First-principles data

Sc4AlGaN2 (P-6m2) by r2SCAN → volume of the conventional unit cell (8 atoms) 127.5 Å³
MnCoPdCu (Pmm2) by MACE-MPA-0 (machine-learned potential) → cell volume 52.96 Å³, number of atoms in the cell 4